- B2 CuSc: PBEsol bulk modulus 101 GPa